Computed values

monoclinic Ga2O3, Be–S defect pair (Be_Ga–S_O) | HSE06 | metastable (-/0) charge transition level above the VBM: 1.95 eV | metastable (-/0) charge transition level below the CBM: 2.23 eV
4H-SiC, P–O defect pair (P_C–O_i) | r2SCAN (remark: P_C–O_i(+1) is lower with its parts further apart) | metastable (0/+) charge transition level above the VBM: 2.34 eV